Crystal	Symmetry	Case	Method	Result
B3As2Sb	P3m1, No. 156	-	r²SCAN	shear modulus (Hill average) 114.7 GPa; Young's modulus (Hill average) 263.6 GPa; elastic constant C11 285.5 GPa; elastic constant C12 48.87 GPa; elastic constant C13 36.75 GPa
FeSi	P21/c	+0.8% uniaxial strain along [100]	PBEsol	density of states within about 0.2 eV of the Fermi level 0.922 states/eV per atom; spin polarisation near the Fermi level -23.29 %; largest spin moment on one atom 0.799 μB; energy relative to the unstrained cell 0.832 meV/atom; uniaxial stress, positive in tension 2.895 GPa
ZrTi5Pd6	Cmmm, No. 65	-	r²SCAN	mean Bader basin volume (Zr) 13.9 Å³; mean Bader basin volume (Ti) 11.0 Å³; mean Bader basin volume (Pd) 20.4 Å³
Hg2GeSiAs4	I-4, No. 82	(100)-oriented surface	PBEsol	surface energy 0.6 J/m²
Y5P4O	I4, No. 79	-	r²SCAN	unscreened plasma energy of free electrons 3.15 eV; least unscreened plasma energy over polarisations 2.90 eV; lowest plasmon 1.15 eV; width of clear window above plasmon 0.47 eV; sunlight absorbed by an opaque piece 65 %; daylight through a 10 nm film 47 %
V8Cr2Mn	C2/m, No. 12	-	r²SCAN	states at the Fermi level per eV per atom of its element (V 3d) 0.80; states at the Fermi level per eV per atom of its element (Cr 3d) 0.62; states at the Fermi level per eV per atom of its element (Mn 3d) 0.46
BaCuInSi2	I-4m2, No. 119	-	PET-OMat-S (machine-learned potential)	lowest optical phonon at the zone centre (negative if imaginary) 41.98 cm⁻¹
Li2PaUN4	I-4m2	-	r²SCAN	mean Bader charge (Li) 0.88 e; mean Bader charge (Pa) 2.56 e; mean Bader charge (U) 2.41 e; mean Bader charge (N) -1.68 e